Calculated properties

When YPtAgAu [F-43m] is calculated with r2SCAN meta-GGA, the ω_p is 5.90 eV, the rms band velocity at the Fermi level is 8.86 ×10⁵ m/s and the electrical resistivity times electron MFP is 12.7 ×10⁻¹⁶ Ω m².
We ran r2SCAN meta-GGA on DyPtGa [Pnma] and found that its ω_p is 4.13 eV, its rms band velocity at the Fermi level is 5.04 ×10⁵ m/s, its electrical resistivity times electron MFP is 15.4 ×10⁻¹⁶ Ω m², its smallest principal plasma frequency is 3.43 eV, its maximum plasma frequency is 4.50 eV and its resistivity × MFP along the best axis is 12.6 ×10⁻¹⁶ Ω m².
We ran r2SCAN meta-GGA on ScTiIrCu [F-43m] and found that its ω_p is 3.57 eV, its rms band velocity at the Fermi level is 2.94 ×10⁵ m/s and its electrical resistivity times electron MFP is 11.6 ×10⁻¹⁶ Ω m².
When LaPtGe3 [I4mm] is calculated with r2SCAN meta-GGA, the ω_p is 4.67 eV, the rms band velocity at the Fermi level is 8.34 ×10⁵ m/s, the electrical resistivity times electron MFP is 19.5 ×10⁻¹⁶ Ω m², the smallest principal plasma frequency is 3.01 eV, the maximum plasma frequency is 5.31 eV and the resistivity × MFP along the best axis is 15.4 ×10⁻¹⁶ Ω m².
We ran r2SCAN meta-GGA on PdCu2Ga8 [C2/m] and found that its ω_p is 6.81 eV, its rms band velocity at the Fermi level is 9.33 ×10⁵ m/s, its electrical resistivity times electron MFP is 10.4 ×10⁻¹⁶ Ω m², its smallest principal plasma frequency is 5.93 eV, its maximum plasma frequency is 7.53 eV and its resistivity × MFP along the best axis is 8.70 ×10⁻¹⁶ Ω m².
We ran r2SCAN meta-GGA on Ba2AgGa4Si3 [P-4m2] and found that its ω_p is 3.91 eV, its rms band velocity at the Fermi level is 5.75 ×10⁵ m/s, its electrical resistivity times electron MFP is 22.1 ×10⁻¹⁶ Ω m², its smallest principal plasma frequency is 1.49 eV, its maximum plasma frequency is 4.67 eV and its resistivity × MFP along the best axis is 16.1 ×10⁻¹⁶ Ω m².
We ran r2SCAN meta-GGA on VNi7As2 [I4/mmm] and found that its ω_p is 2.30 eV, its rms band velocity at the Fermi level is 2.02 ×10⁵ m/s, its electrical resistivity times electron MFP is 22.1 ×10⁻¹⁶ Ω m², its smallest principal plasma frequency is 1.38 eV, its maximum plasma frequency is 2.64 eV and its resistivity × MFP along the best axis is 16.9 ×10⁻¹⁶ Ω m².
When Nb2VRu [P4/mmm] is calculated with r2SCAN meta-GGA, the ω_p is 5.19 eV, the rms band velocity at the Fermi level is 5.55 ×10⁵ m/s, the electrical resistivity times electron MFP is 10.9 ×10⁻¹⁶ Ω m², the smallest principal plasma frequency is 4.48 eV, the maximum plasma frequency is 5.51 eV and the resistivity × MFP along the best axis is 9.75 ×10⁻¹⁶ Ω m².
When TiTeSe [P3m1] is calculated with r2SCAN+rVV10, the ω_p is 2.18 eV, the rms band velocity at the Fermi level is 3.60 ×10⁵ m/s, the electrical resistivity times electron MFP is 42.2 ×10⁻¹⁶ Ω m², the smallest principal plasma frequency is 0.70 eV, the maximum plasma frequency is 2.62 eV and the resistivity × MFP along the best axis is 30.1 ×10⁻¹⁶ Ω m².
We ran r2SCAN meta-GGA on La2Os2Ge2C [C2/m] and found that its ω_p is 2.48 eV, its rms band velocity at the Fermi level is 3.05 ×10⁵ m/s, its electrical resistivity times electron MFP is 27.1 ×10⁻¹⁶ Ω m², its smallest principal plasma frequency is 1.98 eV, its maximum plasma frequency is 3.01 eV and its resistivity × MFP along the best axis is 19.5 ×10⁻¹⁶ Ω m².
We ran r2SCAN+rVV10 on LaSc5Sb6 [C2/m] and found that its ω_p is 2.41 eV, its rms band velocity at the Fermi level is 6.50 ×10⁵ m/s, its electrical resistivity times electron MFP is 56.0 ×10⁻¹⁶ Ω m², its smallest principal plasma frequency is 2.35 eV, its maximum plasma frequency is 2.46 eV and its resistivity × MFP along the best axis is 53.7 ×10⁻¹⁶ Ω m².
When YPdZn4 [F-43m] is calculated with r2SCAN meta-GGA, the ω_p is 3.83 eV, the rms band velocity at the Fermi level is 3.64 ×10⁵ m/s and the electrical resistivity times electron MFP is 13.4 ×10⁻¹⁶ Ω m².
When RuRh6Pt5 [Immm] is calculated with r2SCAN meta-GGA, the ω_p is 5.94 eV, the rms band velocity at the Fermi level is 3.64 ×10⁵ m/s, the electrical resistivity times electron MFP is 5.57 ×10⁻¹⁶ Ω m², the smallest principal plasma frequency is 5.76 eV, the maximum plasma frequency is 6.04 eV and the resistivity × MFP along the best axis is 5.24 ×10⁻¹⁶ Ω m².
When MgAu2In [Fm-3m] is calculated with r2SCAN meta-GGA, the ω_p is 8.42 eV, the rms band velocity at the Fermi level is 14.1 ×10⁵ m/s and the electrical resistivity times electron MFP is 9.87 ×10⁻¹⁶ Ω m².
We ran r2SCAN meta-GGA on Cu2NiTe4 [Imma] and found that its ω_p is 4.17 eV, its rms band velocity at the Fermi level is 4.94 ×10⁵ m/s, its electrical resistivity times electron MFP is 15.0 ×10⁻¹⁶ Ω m², its smallest principal plasma frequency is 4.00 eV, its maximum plasma frequency is 4.36 eV and its resistivity × MFP along the best axis is 13.8 ×10⁻¹⁶ Ω m².
When Zr4VRu5 [P4/mmm] is calculated with r2SCAN meta-GGA, the ω_p is 3.21 eV, the rms band velocity at the Fermi level is 4.29 ×10⁵ m/s, the electrical resistivity times electron MFP is 23.5 ×10⁻¹⁶ Ω m², the smallest principal plasma frequency is 3.09 eV, the maximum plasma frequency is 3.27 eV and the resistivity × MFP along the best axis is 22.6 ×10⁻¹⁶ Ω m².
When NiRhSe4 [P2/m] is calculated with r2SCAN+rVV10, the ω_p is 3.62 eV, the rms band velocity at the Fermi level is 5.44 ×10⁵ m/s, the electrical resistivity times electron MFP is 22.0 ×10⁻¹⁶ Ω m², the smallest principal plasma frequency is 2.72 eV, the maximum plasma frequency is 4.08 eV and the resistivity × MFP along the best axis is 18.3 ×10⁻¹⁶ Ω m².
We ran r2SCAN meta-GGA on Sr4Pd3P [Pmm2] and found that its ω_p is 2.06 eV, its rms band velocity at the Fermi level is 3.03 ×10⁵ m/s, its electrical resistivity times electron MFP is 46.9 ×10⁻¹⁶ Ω m², its smallest principal plasma frequency is 1.31 eV, its maximum plasma frequency is 2.49 eV and its resistivity × MFP along the best axis is 33.2 ×10⁻¹⁶ Ω m².
When La2Pd2In [Immm] is calculated with r2SCAN meta-GGA, the ω_p is 3.75 eV, the rms band velocity at the Fermi level is 4.34 ×10⁵ m/s, the electrical resistivity times electron MFP is 16.0 ×10⁻¹⁶ Ω m², the smallest principal plasma frequency is 3.59 eV, the maximum plasma frequency is 3.96 eV and the resistivity × MFP along the best axis is 15.0 ×10⁻¹⁶ Ω m².
When ScCu2Ga [P63/mmc] is calculated with r2SCAN meta-GGA, the ω_p is 4.60 eV, the rms band velocity at the Fermi level is 4.71 ×10⁵ m/s, the electrical resistivity times electron MFP is 12.2 ×10⁻¹⁶ Ω m², the smallest principal plasma frequency is 3.56 eV, the maximum plasma frequency is 5.04 eV and the resistivity × MFP along the best axis is 10.8 ×10⁻¹⁶ Ω m².
When La2PtCu3 [Pmm2] is calculated with r2SCAN meta-GGA, the ω_p is 4.42 eV, the rms band velocity at the Fermi level is 4.66 ×10⁵ m/s, the electrical resistivity times electron MFP is 12.8 ×10⁻¹⁶ Ω m², the smallest principal plasma frequency is 3.79 eV, the maximum plasma frequency is 4.73 eV and the resistivity × MFP along the best axis is 11.5 ×10⁻¹⁶ Ω m².
When ZrIr3B2 [P6/mmm] is calculated with r2SCAN meta-GGA, the ω_p is 4.90 eV, the rms band velocity at the Fermi level is 5.91 ×10⁵ m/s, the electrical resistivity times electron MFP is 12.8 ×10⁻¹⁶ Ω m², the smallest principal plasma frequency is 3.42 eV, the maximum plasma frequency is 6.98 eV and the resistivity × MFP along the best axis is 6.54 ×10⁻¹⁶ Ω m².
When MgPd2Al5 [Immm] is calculated with r2SCAN meta-GGA, the ω_p is 5.61 eV, the rms band velocity at the Fermi level is 7.66 ×10⁵ m/s, the electrical resistivity times electron MFP is 12.8 ×10⁻¹⁶ Ω m², the smallest principal plasma frequency is 4.88 eV, the maximum plasma frequency is 6.34 eV and the resistivity × MFP along the best axis is 10.1 ×10⁻¹⁶ Ω m².
We ran r2SCAN meta-GGA on ScNbFe4 [F-43m] and found that its ω_p is 3.74 eV, its rms band velocity at the Fermi level is 3.20 ×10⁵ m/s, its electrical resistivity times electron MFP is 11.8 ×10⁻¹⁶ Ω m² and its degree of spin polarization of the current is 11 %.